At the HSE06 level, ordered Ga0.875Al0.125Sb in No. 8 shows a calculated widest gap near the Fermi level of 0.846 eV and a calculated gap between filled and empty levels of 0.846 eV.

At the HSE06 + spin-orbit coupling level, p-type conduction in ordered Cd0.2Zn0.8Te in No. 156 shows a highest power factor over relaxation time (300 K) of 1.9 ×10¹⁰ W/(m K² s), a highest power factor over relaxation time (600 K) of 6.3 ×10¹⁰ W/(m K² s) and a highest power factor over relaxation time (900 K) of 13 ×10¹⁰ W/(m K² s).

According to r²SCAN, CaLa2Y2 in R-3m has a log moment slope with log volume of 1.38 and a hydrostatic bulk modulus of 26.4 GPa.

According to HSE06, the (111) surface of alpha-NaNH2 (H-terminated, with H and N beneath, from the bulk band edges) has a surface electron affinity of 1.71 eV.

At the r²SCAN level, Sr3PdAg3 in No. 12 shows a nearest neighbours (Pd–Ag) of 2.70 Å, a nearest neighbours (Ag–Ag) of 2.72 Å, a nearest neighbours (Sr–Pd) of 3.17 Å and a nearest neighbours (Sr–Ag) of 3.22 Å.

According to HSE06 + spin-orbit coupling, holes in KSn(SO4)F in P-1 has a Seebeck coefficient at 300 K (doping 1e+18 per cm³) of 540 μV/K, a Seebeck coefficient at 300 K (doping 1e+19 per cm³) of 343 μV/K, a Seebeck coefficient at 300 K (doping 1e+20 per cm³) of 160 μV/K and a Seebeck coefficient at 300 K (doping 1e+21 per cm³) of 48 μV/K.

According to r²SCAN, Na2NpGeO6 in No. 84 has a shear modulus of 14.3 GPa, a Young's modulus of 40.0 GPa, a Poisson ratio of 0.40, a density of 5.44 g/cm³, a hydrostatic bulk modulus of 65.8 GPa and a universal anisotropy index of 42.

At the r²SCAN level, VWN in P4/nmm shows a colour CIELAB (L*) of 78, a colour CIELAB (a*) of -1, a colour CIELAB (b*) of -2 and a colour CIELAB (C*) of 2.

According to HSE06 + spin-orbit coupling, CuAl2AsSe2 in No. 119 has a undoped carriers of each sign (900 K) of 7.2e+14 per cm³.

According to r²SCAN+U, PbCoPuO6 in No. 163 has a distance to the next valence band of its spin of 0.20 eV.

According to r²SCAN+rVV10, AsNS2F6 in C2/m (at 1.5 GPa) has a volume of 14.2 Å³ per atom.

According to r²SCAN+rVV10, TaN (11-20) [P-62m]/TiC (100) has a shortest distance across of 1.42 Å.

According to r²SCAN+rVV10, C7H6ClN3 in P21/c has an electron mass (at 4° from a) of 1.9 m_e, an electron mass (along b) of 2.5 m_e and an electron mass (at 4° from the normal to the ab plane) of 7.3 m_e.

According to r²SCAN + spin-orbit coupling, p-type conduction in SrLaAuO3 in No. 63 has a Seebeck coefficient at 600 K (doping 1e+18 per cm³) of 752 μV/K, a Seebeck coefficient at 600 K (doping 1e+19 per cm³) of 554 μV/K, a Seebeck coefficient at 600 K (doping 1e+20 per cm³) of 356 μV/K and a Seebeck coefficient at 600 K (doping 1e+21 per cm³) of 167 μV/K.

At the r²SCAN+U level, Cs3MnO4 in No. 44 shows a gap slope with pressure of -6.4 meV/GPa, a calculated gap slope with log volume of 0.17 eV, a calculated least direct gap slope with log volume of 0.00 eV, a log moment slope with log volume of 0.08 and a hydrostatic bulk modulus of 26.1 GPa.

At the r²SCAN level, a neutral Cu monovacancy in NaCuS2 in No. 12 (Cu-rich) shows a defect formation energy of 0.73 eV.

At the r²SCAN level, La3Al4Ge6 in No. 164 shows a states at the Fermi level per eV per atom of its element (La 5d) of 0.55, a states at the Fermi level per eV per atom of its element (La 4f) of 0.13, a states at the Fermi level per eV per atom of its element (Al 3p) of 0.17, a states at the Fermi level per eV per atom of its element (Ge 4s) of 0.059 and a states at the Fermi level per eV per atom of its element (Ge 4p) of 0.15.

According to r²SCAN+rVV10, Tl2HgTeSe in No. 11 has an energy above hull of 5 meV/atom, a cohesive energy of 2.45 eV/atom, a density of 8.72 g/cm³ and a formation energy with spin-orbit coupling of -0.280 eV/atom.

According to r²SCAN, Ca4BiAsO in No. 107 has a rms displacement along one axis at 0 K (Ca) of 0.054 Å, a rms displacement along one axis at 0 K (Bi) of 0.034 Å, a rms displacement along one axis at 0 K (As) of 0.045 Å and a rms displacement along one axis at 0 K (O) of 0.059 Å.

At the r²SCAN level, Sc2InC in No. 166 shows an energy of formation of -0.68 eV per atom.

At the r²SCAN level, ZnMnGa4S8 in No. 5 shows a vibrational free energy (50 K) of 42 meV/atom, a vibrational free energy (100 K) of 39 meV/atom, a vibrational free energy (200 K) of 23 meV/atom, a vibrational free energy (298 K) of -1 meV/atom, a vibrational free energy (600 K) of -118 meV/atom and a vibrational free energy (1000 K) of -331 meV/atom.

According to r²SCAN+U, LaBi3Cr4O12 in No. 6 has an energy above hull of 18 meV/atom, a density of 8.27 g/cm³ and a formation energy with spin-orbit coupling of -2.112 eV/atom.

According to r²SCAN+rVV10 and r²SCAN, LaInGeS4 in No. 4 (remark: signs depend on the cell's orientation) has a piezoelectric strain coefficient (d34) of -0.3 pC/N and a piezoelectric strain coefficient (d36) of -7.5 pC/N.

At the r²SCAN level, ZrTi4In3 in No. 123 shows a bulk modulus of 97 GPa.

At the r²SCAN level, Ru2Ir3Zn in No. 123 shows a unscreened plasma energy of free electrons of 6.80 eV, a least unscreened plasma energy over polarisations of 5.17 eV, a plasmonic quality −ε1/ε2 at 633 nm of 0.43, a sunlight absorbed by an opaque piece of 26 %, a daylight through a 10 nm film of 10 % and a width of hyperbolic range of 0.00 eV.

According to r²SCAN, EuIr2Ge2 in No. 139 has a wavelength (dip in reflectance) of 480 nm and a reflectance (dip in reflectance) of 37 %.

According to r²SCAN, Zr3Cu4 in No. 139 has an electrons outside the atoms per formula unit of 0.29.

At the rMS-RPBEl level, DyCuNiGe2 in No. 119 (uniaxially strained by -4.5% along [100]) shows a density of states within about 0.2 eV of the Fermi level of 1.173 states/eV per atom, a spin polarisation near the Fermi level of -60.55 % and a largest spin moment on one atom of 4.589 μB.

According to r²SCAN, CaPdIn in No. 189 has an energy of formation of -0.75 eV per atom.

According to r²SCAN, IrPd12Pt12Cu7 in No. 123 has an energy of formation of -0.08 eV per atom.

According to BEEF-vdW, a neutral Xe interstitial in CsAgSnCl6 in No. 149 (27-atom simulation cell) has a calculated widest gap near the Fermi level of 2.371 eV and a calculated gap between filled and empty levels of 2.371 eV.

At the r²SCAN+rVV10 level, MgAl2Se4 in No. 121 shows a density of 3.76 g/cm³ and a cohesive energy of 4.01 eV/atom.